| Crystal | Symmetry | Theory | Remark | Result |
|---|---|---|---|---|
| tetragonal CoCu<sub>2</sub> | I4/mmm | rSCAN | another spin order may be lower | total spin moment 1.77 μB/formula unit |
| tetragonal K<sub>3</sub>Mn<sub>2</sub>Cl<sub>7</sub> | I4/mmm | r²SCAN+U+rVV10 | - | magnetic moment per formula unit 0.00 μB |
| magnesite (MgCO3) | R-3c | r²SCAN+U | - | magnetic moment 0.00 μB/formula unit |
| orthorhombic Cs<sub>3</sub>BiS<sub>4</sub> | Pnma | DFT (PBEsol) | - | total spin moment per formula unit 0.00 μB |
| KZnScTe3 | Cmcm | r2SCAN meta-GGA | - | magnetic moment 0.00 μB per formula unit |
| orthorhombic Pb<sub>3</sub>Mg<sub>4</sub>TiO<sub>12</sub> | Pbca | r²SCAN+rVV10 | - | magnetic moment per formula unit 0.00 μB |
| tetragonal TaCoRh<sub>6</sub> | P4/mmm | HSE06 hybrid DFT | another spin order may be lower | net magnetic moment 3.24 μB/formula unit |
| triclinic Sc<sub>11</sub>Ta<sub>3</sub>O<sub>24</sub> | P1 | r2SCAN meta-GGA | - | total magnetic moment per formula unit 0.00 μB |
| Sr2UZrO6 | P21/c | r²SCAN+U | - | total magnetic moment per formula unit 0.00 μB |
| MoNi3As3 | Pmm2 | r²SCAN+rVV10 | - | total spin moment 0.00 μB/formula unit |
| Zr2GaN | P63/mmc | r2SCAN meta-GGA | - | magnetic moment 0.00 μB per formula unit |
| CsSmSe2 | R-3m | r²SCAN+rVV10 | 4f moments left out | total magnetization 0.00 μB per formula unit |
| monoclinic tungsten dioxide | - | rev-vdW-DF2 | - | net moment 0.00 μB/formula unit |
| K3GaTe3 | P21/c | r2SCAN meta-GGA | - | total spin moment 0.00 μB per formula unit |
| monoclinic Ti<sub>4</sub>TaMo | C2/m | r2SCAN meta-GGA | the magnetic order is undecided | net moment per formula unit 0.00 μB |
| hexagonal HfFe | P-6m2 | r²SCAN+rVV10 | - | net moment 0.00 μB/formula unit |
| cubic Ti<sub>2</sub>VIr | Fm-3m | WC | - | magnetic moment per formula unit 1.43 μB |
| Fe2Co2Al | R-3m | r²SCAN+rVV10 | - | magnetic moment per formula unit 8.47 μB |
| tetragonal Ir<sub>3</sub>Si | P4/mmm | r2SCAN meta-GGA | - | magnetic moment per formula unit 1.2 μB |
| monoclinic Zn<sub>2</sub>Ta<sub>2</sub>O<sub>7</sub> | C2/m | HSE06 hybrid DFT | - | magnetic moment 0.00 μB/formula unit |
| rhombohedral CsLa<sub>3</sub>Te<sub>4</sub> | R-3m | r²SCAN+rVV10 | - | total magnetic moment per formula unit 0.00 Bohr magnetons |
| Fe2NiPb | F-43m | PBEsol+SOC | another spin order may be lower | total magnetic moment per formula unit 5.37 μB |
| tetragonal Co<sub>2</sub>Pd | I4/mcm | DFT-LDA | another spin order may be lower | magnetic moment per formula unit 3.91 μB |
| monoclinic Pb<sub>4</sub>FeSb<sub>6</sub>S<sub>14</sub> | P2<sub>1</sub>/c | revPBE | it relaxed far from the starting structure; in its own antiferromagnetic order | total spin moment 0.00 μB per formula unit |
| cubic Pa<sub>4</sub>OsTe<sub>3</sub> | Im-3m | r2SCAN meta-GGA | - | magnetic moment per formula unit 8.51 μB |
| tetragonal V<sub>46</sub>PbBi | P4/mmm | DFT (PBEsol) | - | magnetic moment per formula unit 0.00 μB |
| cubic La<sub>12</sub>Fe<sub>6</sub>Sb | Im-3 | r2SCAN meta-GGA | the magnetic order is undecided | total spin moment per formula unit 0.00 μB |
| trigonal Mn<sub>2</sub>CoO<sub>6</sub> | P-31m | rVV10 | - | magnetic moment 5.00 μB/formula unit |
| orthorhombic strontium yttrium oxide | Cmcm | r2SCAN meta-GGA | - | net magnetic moment 0.00 μB/formula unit |
| cubic iron platinum | Pm-3m | DFT (PBEsol) | another spin order may be lower | total magnetic moment 3.42 μB per formula unit |
| cubic Ga<sub>3</sub>FeN<sub>4</sub> | P-43m | DFT (PBEsol) | not the ground state | total magnetization 4.98 μB per formula unit |
| tetragonal BeB<sub>2</sub>Se<sub>4</sub> | I-4 | r²SCAN+rVV10 | - | total magnetic moment per formula unit 0.00 μB |